## Pt-Cu-Al compound PtCuAl2 [P4mm, tetragonal]
PBE results
unit cell volume: 58.43 Å³
number of formula units Z: 1
volume per atom: 14.61 Å³